Calculated properties

Within r2SCAN, tetragonal Zr$_2$MnAl [P4/mmm] is found to have a Mn quadrupolar coupling constant C$_Q$ (absolute value) of 11.3 MHz, a highest pure quadrupole resonance frequency of manganese of 3.40 MHz, an electric field gradient V$_{zz}$ at Al of -2.04 ×10²¹ V/m², an electric field gradient asymmetry η at the aluminum nucleus of 0.00, an Al quadrupolar coupling constant C$_Q$ (absolute value) of 7.22 MHz and a highest pure quadrupole resonance frequency of aluminum of 2.17 MHz.